Within r²SCAN, BiN (bismuth(III) nitride) (P6_3mc) is found to have a cell volume V of 83.92 Å³, a number of atoms in the cell of 4 and a volume per atom of 20.98 Å³.
BaMnZnF6 (P312) was studied in MACE-MPA-0 (machine-learned potential), where its volume of the unit cell (9 atoms) equals 152.9 Å³ and its volume per atom equals 16.99 Å³.